The point defect F_O in Ca2SnO4 (calcium orthostannate) [Imma, orthorhombic] (site 8i at 0.24 0.25 0.04) was studied in r²SCAN with HSE06 band edges, where its unpaired electron count at charge +1 equals 0.00, its unpaired electron count at charge 0 equals 1 and its unpaired electron count at charge -1 equals 0.00.